Computed values

| crystal | symmetry | system | theory | (+/0) thermodynamic transition level above the valence band edge [eV] | (+/0) thermodynamic transition level below the conduction band edge [eV] |
|---|---|---|---|---|---|
| BaAg2S2 | P-3m1 | point defect Sr_Ag | HSE | 1.95 | 0.01 |